Simulation summary

| formula | symmetry | functional | plasma frequency [eV] | rms Fermi velocity [×10⁵ m/s] | resistivity times mean free path [×10⁻¹⁶ Ω m²] | lowest plasma frequency [eV] | highest plasma frequency [eV] | resistivity times mean free path along best axis [×10⁻¹⁶ Ω m²] |
|---|---|---|---|---|---|---|---|---|
| tetragonal In4HfSc5 | P4/mmm, no. 123 | r²SCAN | 2.98 | 3.79 | 25.6 | 0.94 | 3.59 | 17.7 |